PBEsol predicts that Ba3SrPd2Au [R3m] has a cell volume (hexagonal axes) of 668.5 Å³, a number of atoms in the cell of 21 and a volume per atom of 31.83 Å³.

PBEsol gives Fe2CoPt [I4/mmm] a unit cell volume (8 atoms) of 97.03 Å³.

r2SCAN+U predicts that RaCo(SO4)2 [P-1] has a unit cell volume (12 atoms) of 173.4 Å³.

PBEsol predicts that RuNiAl2 [P4/mmm] has a cell volume V of 49.83 Å³ and a number of atoms in the cell of 4.

PBE+U predicts that FeSnVO6 [P42nm] has a cell volume V (18 atoms) of 201.2 Å³.

r2SCAN predicts that Lu2RuO5 [Cm] has a conventional cell volume of 777.0 Å³ and a number of formula units Z of 8.

r2SCAN gives MgGeN2 [Cm] a unit cell volume of 188.4 Å³ and a number of atoms in the cell of 16.

r2SCAN gives Zn4P6N12S [I-43m] a cell volume V (46 atoms) of 546.5 Å³.

PBEsol predicts that Tl2Se [P-3m1] has a volume of the conventional unit cell of 92.53 Å³ and a number of atoms in the cell of 3.

r2SCAN gives high-temperature Ru2Ge3 a unit cell volume of 305.2 Å³ and a number of formula units Z of 4.

EAM (force field) predicts that Co4PdNi [P3m1] has a cell volume V (Z = 1) of 71.10 Å³.

optB86b-vdW gives KNH2 [P21/m] a unit cell volume (Z = 2) of 103.7 Å³.

SevenNet-0 (machine-learned potential) predicts that Ca2AlBiO6 [I4/m] has a unit cell volume (Z = 2) of 244.6 Å³ and a volume per atom of 12.23 Å³.

HSE06 gives Ta8Ir [I4/mmm] a volume of the unit cell of 314.4 Å³, a number of atoms in the cell of 18 and a volume per atom of 17.47 Å³.

r2SCAN predicts that Hf2PbC MAX phase has a cell volume V of 143.6 Å³, a number of atoms in the cell of 8 and a volume per atom of 17.95 Å³.

r2SCAN gives SrCo2NbN3 [P4/nmm] a cell volume of 173.5 Å³ and a number of atoms in the cell of 14.